Computed values

Tl2Ba3O5Br2 (I4/mmm, tetragonal) by DFT (r2SCAN) → ρ 6.95 g/cm3, energy relative to competing phases 16 meV per atom, E_coh 4.23 eV atom⁻¹
fct CoPt by DFT (r2SCAN) → ρ 15.79 g/cm3, E_coh 5.34 eV atom⁻¹, density of states at the Fermi energy 0.70 per eV per atom; vs expt.: CoPt (phase not stated): density = 15.7 g/cm³ (X-ray density)